Simulation summary

Task: estimate the r²SCAN+SOC result for p-type carriers in CaAlO(BO3) (#37) (remark: The holes are so heavy that they may hop rather than move in bands, which the calculation assumes).
Answer: Seebeck coefficient at 300 K (doping 1e+18 per cm³) 740 μV/K, Seebeck coefficient at 300 K (doping 1e+19 per cm³) 542 μV/K, Seebeck coefficient at 300 K (doping 1e+20 per cm³) 343 μV/K and Seebeck coefficient at 300 K (doping 1e+21 per cm³) 144 μV/K

Q: What does r²SCAN give for Na4CaP6O18 (#15)?
A: The energy above hull is 6 meV/atom, the cohesive energy is 5.19 eV/atom and the density is 2.74 g/cm³.

Q: What does r²SCAN+SOC give for Sr3In5 (#63) (remark: The undoped crystal's own electrons and holes change the coefficient by 10 μV/K or more up to 10²¹ per cm³ at 300 K, up to 10²¹ at 600 K and up to 10²¹ at 900 K, and the second set's often at heavier doping and lower temperature too. Those values hang on the overlap, and on giving electrons and holes the same relaxation time. r2SCAN can close a real gap. HSE06 gives these bands no gap)?
A: The undoped conductivity over relaxation time (c, 300 K) is 85 ×10¹⁸ per Ω m s, the undoped conductivity over relaxation time (c, 600 K) is 83 ×10¹⁸ per Ω m s and the undoped conductivity over relaxation time (c, 900 K) is 82 ×10¹⁸ per Ω m s.

Task: estimate the r²SCAN result for SrCaGe2 (Pmc21).
Answer: electrons per atom (filled shells, Ge 4s) 1.6, band centre from the Fermi level (filled shells, Ge 4s) -8.61 eV, electrons per atom (filled shells, Ge 4p) 3.6 and band centre from the Fermi level (filled shells, Ge 4p) -2.51 eV

Q: What does r²SCAN give for the HfNi2Ga/β-Ga2O3(001) interface?
A: The interface energy is 0.26 J/m².

Q: What does HSE give for MnSO4·4H2O (#14)?
A: The calculated band gap is 5.55 eV.

Q: What does HSE give for Ag2HgSnTeS3 (#8)?
A: The calculated least direct gap is 0.65 eV.

Q: What does r²SCAN give for Zr3Au2Al (#227)?
A: The colour CIELAB (L*) is 78, the colour CIELAB (b*) is 9 and the colour CIELAB (C*) is 9.

Task: estimate the r²SCAN result for Ca2TiO4 (#14).
Answer: electron density of states mass 4.1 m_e, effective density of conduction states at 300 K 2e+20 per cm³, distance to the next conduction band 0.00 eV, hole mass 6.8 m_e, hole density of states mass 7.6 m_e and effective density of valence states at 300 K 5.2e+20 per cm³

Q: What does r²SCAN give for NiRhAu2 (P4mm) (remark: metallic, and in good metals electrons carry most of the heat)?
A: The bulk over shear modulus is 3.82, the longitudinal sound speed is 3.96 km/s, the transverse sound speed is 1.75 km/s, the mean sound speed is 1.97 km/s, the Debye temperature is 238 K and the minimum lattice thermal conductivity is 0.68 W/(m K).

Task: estimate the r²SCAN+D3(BJ) result for C10H10I4N2Pt (#12).
Answer: lowest optical phonon at the zone centre (negative if imaginary) 31.20 cm⁻¹

Q: What does r²SCAN+U give for NiMnTeO6 (#102)?
A: The rms displacement along one axis at 0 K (Ni) is 0.036 Å, the rms displacement along one axis at 0 K (Mn) is 0.034 Å, the rms displacement along one axis at 0 K (Te) is 0.027 Å and the rms displacement along one axis at 0 K (O) is 0.052 Å.

Q: What does vdW-DF2 give for InScBi (#129)?
A: The lowest optical phonon at the zone centre (negative if imaginary) is 32.91 cm⁻¹.

Q: What does r²SCAN+SOC give for p-type carriers in Cs2PdAs2 (#63) (remark: The undoped crystal's own electrons and holes change the coefficient by 10 μV/K or more up to 10¹⁹ per cm³ at 900 K, and the second set's often at heavier doping and lower temperature too. Those values hang on the gap, and on giving electrons and holes the same relaxation time. r2SCAN usually makes a gap too narrow. HSE06 gives these bands a gap of 1.40 eV)?
A: The Seebeck coefficient at 900 K (doping 1e+18 per cm³) is 63 μV/K, the Seebeck coefficient at 900 K (doping 1e+19 per cm³) is 529 μV/K, the Seebeck coefficient at 900 K (doping 1e+20 per cm³) is 366 μV/K and the Seebeck coefficient at 900 K (doping 1e+21 per cm³) is 168 μV/K.

Q: What does r²SCAN give for CuGeP2 (#122)?
A: The mean Bader basin volume (Cu) is 14.0 Å³, the mean Bader basin volume (Ge) is 16.6 Å³ and the mean Bader basin volume (P) is 21.9 Å³.

Task: estimate the HSE06+SOC result for p-type carriers in CuZn2AlS4 (#121).
Answer: Seebeck coefficient at 900 K (doping 1e+18 per cm³) 782 μV/K, Seebeck coefficient at 900 K (doping 1e+19 per cm³) 584 μV/K, Seebeck coefficient at 900 K (doping 1e+20 per cm³) 388 μV/K and Seebeck coefficient at 900 K (doping 1e+21 per cm³) 204 μV/K

Q: What does r²SCAN give for Ni6Ge2B (P-62m)?
A: The density is 8.82 g/cm³, the energy above competing phases is -5 meV/atom, the cohesive energy is 4.91 eV/atom and the states at Fermi level is 0.48 per eV per atom.

Task: estimate the r²SCAN result for Sr3Ga2N4 (#52) (temp. 600 K).
Answer: frequency below which heat is carried (50%) 53 cm-1 and frequency below which heat is carried (90%) 267 cm-1

Task: estimate the r²SCAN+rVV10 result for YIn3Te4 (R-3m).
Answer: mean Bader basin volume (Y) 16.7 Å³, mean Bader basin volume (In) 25.2 Å³ and mean Bader basin volume (Te) 40.2 Å³

Task: estimate the GGA-PBEsol result for Mg3Zn3S5Se (#1) (ε_[100] = +2.4%, uniaxial).
Answer: calculated smallest direct gap 2.427 eV

Q: What does r²SCAN+U give for Cu3Ni2RhO6 (C2/m)?
A: The calculated whole band gap of the insulating spin is 2.32 eV.

Q: What does revPBE+D3 give for O'3-NaNiO2 (C2/m)?
A: The elastic constant C33 is 193 GPa, the elastic constant C44 is 69.0 GPa and the elastic constant C66 is 79.1 GPa.

Task: estimate the r²SCAN result for the TiTcSn4 (102) surface (#140).
Answer: work function 4.24 eV

Task: estimate the r²SCAN+rVV10 result for P-4m2 InGaAs2(001) [zincblende (100)] on F-43m ZnSe(100), fit 2 (remark: not checked against measurements).
Answer: valence offset (film less substrate) 0.49 eV and conduction offset (film less substrate) -1.05 eV

Task: estimate the r²SCAN result for SbPSe (#129).
Answer: volume 23.0 Å³/atom

Task: estimate the r²SCAN result for Sr3Pd2O6 (#15) (temp. 300 K).
Answer: median free path (heat carriers) 32 nm, median speed (heat carriers) 2.8 km/s and median lifetime (heat carriers) 9.8 ps

Q: What does r²SCAN+U give for Ba2CoSbO6 (#139)?
A: The highest phonon frequency is 710 cm-1, the mean phonon frequency is 296 cm-1, the Debye temperature of the mean phonon frequency is 567 K, the widest phonon gap is 59 cm-1, the zero point energy is 55.0 meV/atom and the isochoric specific heat at 298 K is 0.373 J/(g K).

Q: What does MACE-MPA-0+D3(BJ) (machine-learned potential) give for MgCd2Zn3Te6 (#8)?
A: The lowest optical phonon at the zone centre (negative if imaginary) is 28.43 cm⁻¹.

Task: estimate the r²SCAN result for Zr5As3S (#193).
Answer: volume 18.5 Å³/atom

Task: estimate the r²SCAN result for MoB3As5 (#156).
Answer: formation energy -0.13 eV/atom

Q: What does r²SCAN give for Y8InAl2 (Immm)?
A: The nearest neighbours (Y–Al) is 3.12 Å, the nearest neighbours (Y–Y) is 3.24 Å and the nearest neighbours (Y–In) is 3.35 Å.

Q: What does r²SCAN+rVV10 give for Ni3Sn4(100) (C2/m) grown on Cu2SiSe3(010) (Cc)?
A: The shortest distance across is 2.30 Å and the interface dipole is -0.463 eV.